Simulation summary

polar orthorhombic hafnia, Vac(Hf)-mediated Sr(Hf) diffusion, -6 charge state / r2SCAN meta-GGA (remark: this method missed its lab check) / barrier height for migration in the [0 0 1] direction 2.81 eV